Calculated properties

PBEsol+DMFT at 600 K with a fixed double counting run on rhombohedral Fe3 Mn1 Si4 (#146) finished: minimum of the magnetic-ion character at the VBM and at the CBM (DMFT, 0 if gapless or if the gap is set by a wide band) = 0.00 %, electronic heat capacity coefficient by DMFT = 32.16 mJ/(mol K²)
PBEsol+DMFT at 600 K with a fixed double counting run on cubic Ni3 Si1 (#221) finished: minimum of the magnetic-ion character at the VBM and at the CBM (DMFT, 0 if gapless or if the gap is set by a wide band) = 0.00 %, electronic heat capacity coefficient by DMFT = 7.2 mJ/(mol K²)
PBEsol+DMFT at 600 K run on monoclinic In1 O6 V2 (#11), double counting: following, bands: pbesol, kelvin: 600 finished: minimum of the magnetic-ion character at the VBM and at the CBM (DMFT, 0 if gapless or if the gap is set by a wide band) = 0.00 %, electronic heat capacity coefficient by DMFT = 25.2 mJ/(mol K²)
PBEsol+DMFT at 600 K with a fixed double counting run on hexagonal Ti3 Zr4 (#176) finished: minimum of the magnetic-ion character at the VBM and at the CBM (DMFT, 0 if gapless or if the gap is set by a wide band) = 0.00 %, electronic heat capacity coefficient by DMFT = 19.95 mJ/(mol K²)
PBEsol+DMFT at 600 K with a fixed double counting run on hexagonal Co1 In2 Zr6 (#189) finished: minimum of the magnetic-ion character at the VBM and at the CBM (DMFT, 0 if gapless or if the gap is set by a wide band) = 0.00 %, electronic heat capacity coefficient by DMFT = 35.1 mJ/(mol K²)
r2SCAN+DMFT at 600 K with a fixed double counting run on monoclinic Te2 V1 (#12), double counting: fixed, bands: r2scan, kelvin: 600 finished: minimum of the magnetic-ion character at the VBM and at the CBM (DMFT, 0 if gapless or if the gap is set by a wide band) = 0.00 %, electronic heat capacity coefficient by DMFT = 19.8 mJ/(mol K²)
r2SCAN+DMFT at 600 K with a fixed double counting run on Co3N (P6322) finished: minimum of the magnetic-ion character at the VBM and at the CBM (DMFT, 0 if gapless or if the gap is set by a wide band) = 0.00 %, electronic heat capacity coefficient by DMFT = 40.4 mJ/(mol K²)
r2SCAN+DMFT at 600 K with a fixed double counting run on orthorhombic Co5 Mg1 Y12 (#71) finished: minimum of the magnetic-ion character at the VBM and at the CBM (DMFT, 0 if gapless or if the gap is set by a wide band) = 0.00 %, electronic heat capacity coefficient by DMFT = 42.8 mJ/(mol K²)
PBEsol+DMFT at 600 K with a fixed double counting run on ZrTi2C3 (P-3m1) finished: minimum of the magnetic-ion character at the VBM and at the CBM (DMFT, 0 if gapless or if the gap is set by a wide band) = 0.00 %, electronic heat capacity coefficient by DMFT = 2.226 mJ/(mol K²)
r2SCAN+DMFT at 600 K with a fixed double counting run on orthorhombic B3 Ni1 Ti1 (#63) finished: minimum of the magnetic-ion character at the VBM and at the CBM (DMFT, 0 if gapless or if the gap is set by a wide band) = 0.00 %, electronic heat capacity coefficient by DMFT = 7.30 mJ/(mol K²)
PBEsol+DMFT at 600 K with a fixed double counting run on BaNi2Cu3 (Cmcm) finished: minimum of the magnetic-ion character at the VBM and at the CBM (DMFT, 0 if gapless or if the gap is set by a wide band) = 0.00 %, electronic heat capacity coefficient by DMFT = 14.52 mJ/(mol K²)
r2SCAN+DMFT at 600 K with a fixed double counting run on Heusler Co2ZrAl finished: minimum of the magnetic-ion character at the VBM and at the CBM (DMFT, 0 if gapless or if the gap is set by a wide band) = 0.00 %, electronic heat capacity coefficient by DMFT = 21.2 mJ/(mol K²)
PBEsol+DMFT at 600 K with a fixed double counting run on Co6Al19 (C2/m) finished: minimum of the magnetic-ion character at the VBM and at the CBM (DMFT, 0 if gapless or if the gap is set by a wide band) = 0.00 %, electronic heat capacity coefficient by DMFT = 20 mJ/(mol K²)
r2SCAN+DMFT at 600 K with a fixed double counting run on orthorhombic B2 Fe5 V12 (#65), double counting: fixed, bands: r2scan, kelvin: 600 finished: minimum of the magnetic-ion character at the VBM and at the CBM (DMFT, 0 if gapless or if the gap is set by a wide band) = 0.00 %, electronic heat capacity coefficient by DMFT = 63 mJ/(mol K²)
r2SCAN+DMFT at 600 K with a fixed double counting run on orthorhombic B1 Co1 W1 (#62), double counting: fixed, bands: r2scan, kelvin: 600 finished: minimum of the magnetic-ion character at the VBM and at the CBM (DMFT, 0 if gapless or if the gap is set by a wide band) = 0.00 %, electronic heat capacity coefficient by DMFT = 1.5 mJ/(mol K²)
PBEsol+DMFT at 600 K with a fixed double counting run on HfTi3 (P6/mmm), double counting: fixed, bands: pbesol, kelvin: 600 finished: minimum of the magnetic-ion character at the VBM and at the CBM (DMFT, 0 if gapless or if the gap is set by a wide band) = 0.00 %, electronic heat capacity coefficient by DMFT = 9.612 mJ/(mol K²)
r2SCAN+DMFT at 600 K with a fixed double counting run on δ′-Ti2N finished: minimum of the magnetic-ion character at the VBM and at the CBM (DMFT, 0 if gapless or if the gap is set by a wide band) = 0.00 %, electronic heat capacity coefficient by DMFT = 3.42 mJ/(mol K²)
PBEsol+DMFT at 600 K with a fixed double counting run on Hf3Ni2Si3 (Cmcm) finished: minimum of the magnetic-ion character at the VBM and at the CBM (DMFT, 0 if gapless or if the gap is set by a wide band) = 0.00 %, electronic heat capacity coefficient by DMFT = 8.16 mJ/(mol K²)
r2SCAN+DMFT at 600 K with a fixed double counting run on tetragonal Ge3 Lu1 Ni2 (#139) finished: minimum of the magnetic-ion character at the VBM and at the CBM (DMFT, 0 if gapless or if the gap is set by a wide band) = 0.00 %, electronic heat capacity coefficient by DMFT = 6.852 mJ/(mol K²)
r2SCAN+DMFT at 600 K with a fixed double counting run on tetragonal Bi2 Cu1 Ti4 (#140) finished: minimum of the magnetic-ion character at the VBM and at the CBM (DMFT, 0 if gapless or if the gap is set by a wide band) = 0.00 %, electronic heat capacity coefficient by DMFT = 36.12 mJ/(mol K²)
r2SCAN+DMFT at 600 K with a fixed double counting run on Co2Zn3 (I4/mmm), double counting: fixed, bands: r2scan, kelvin: 600 finished: minimum of the magnetic-ion character at the VBM and at the CBM (DMFT, 0 if gapless or if the gap is set by a wide band) = 0.00 %, electronic heat capacity coefficient by DMFT = 23.5 mJ/(mol K²)
PBEsol+DMFT at 600 K with a fixed double counting run on orthorhombic Ga5 Ni3 Sc2 (#36) finished: minimum of the magnetic-ion character at the VBM and at the CBM (DMFT, 0 if gapless or if the gap is set by a wide band) = 0.00 %, electronic heat capacity coefficient by DMFT = 10.5 mJ/(mol K²)
PBEsol+DMFT at 600 K with a fixed double counting run on tetragonal C1 Hf1 V2 (#129), double counting: fixed, bands: pbesol, kelvin: 600 finished: minimum of the magnetic-ion character at the VBM and at the CBM (DMFT, 0 if gapless or if the gap is set by a wide band) = 0.00 %, electronic heat capacity coefficient by DMFT = 12 mJ/(mol K²)
r2SCAN+DMFT at 600 K with a fixed double counting run on La2VCo16 (R3m) finished: minimum of the magnetic-ion character at the VBM and at the CBM (DMFT, 0 if gapless or if the gap is set by a wide band) = 0.00 %, electronic heat capacity coefficient by DMFT = 194 mJ/(mol K²)
PBEsol+DMFT at 600 K with a fixed double counting run on orthorhombic In1 Sn2 V9 (#63) finished: minimum of the magnetic-ion character at the VBM and at the CBM (DMFT, 0 if gapless or if the gap is set by a wide band) = 0.00 %, electronic heat capacity coefficient by DMFT = 43 mJ/(mol K²)
r2SCAN+DMFT at 600 K with a fixed double counting run on Ti2NbSi (P42/n), double counting: fixed, bands: r2scan, kelvin: 600 finished: minimum of the magnetic-ion character at the VBM and at the CBM (DMFT, 0 if gapless or if the gap is set by a wide band) = 0.00 %, electronic heat capacity coefficient by DMFT = 8.44 mJ/(mol K²)
r2SCAN+DMFT at 600 K with a fixed double counting run on Hf2NiAl3 (R-3m) finished: minimum of the magnetic-ion character at the VBM and at the CBM (DMFT, 0 if gapless or if the gap is set by a wide band) = 0.00 %, electronic heat capacity coefficient by DMFT = 9.24 mJ/(mol K²)
r2SCAN+DMFT at 600 K with a fixed double counting run on tetragonal C2 Mn2 Ti2 W1 (#139), double counting: fixed, bands: r2scan, kelvin: 600 finished: minimum of the magnetic-ion character at the VBM and at the CBM (DMFT, 0 if gapless or if the gap is set by a wide band) = 0.00 %, electronic heat capacity coefficient by DMFT = 20.3 mJ/(mol K²)
PBEsol+DMFT at 600 K with a fixed double counting run on tetragonal B1 Fe1 Y1 (#129), double counting: fixed, bands: pbesol, kelvin: 600 finished: minimum of the magnetic-ion character at the VBM and at the CBM (DMFT, 0 if gapless or if the gap is set by a wide band) = 0.00 %, electronic heat capacity coefficient by DMFT = 17.7 mJ/(mol K²)
PBEsol+DMFT at 600 K with a fixed double counting run on tetragonal Co1 Ta2 (#140) finished: minimum of the magnetic-ion character at the VBM and at the CBM (DMFT, 0 if gapless or if the gap is set by a wide band) = 0.00 %, electronic heat capacity coefficient by DMFT = 5.85 mJ/(mol K²)
r2SCAN+DMFT at 600 K with a fixed double counting run on tetragonal Sb2 Sn1 Ti5 (#140) finished: minimum of the magnetic-ion character at the VBM and at the CBM (DMFT, 0 if gapless or if the gap is set by a wide band) = 0.00 %, electronic heat capacity coefficient by DMFT = 23.68 mJ/(mol K²)
PBEsol+DMFT at 600 K with a fixed double counting run on tetragonal Al1 Ni1 V1 (#99), double counting: fixed, bands: pbesol, kelvin: 600 finished: minimum of the magnetic-ion character at the VBM and at the CBM (DMFT, 0 if gapless or if the gap is set by a wide band) = 0.00 %, electronic heat capacity coefficient by DMFT = 14.58 mJ/(mol K²)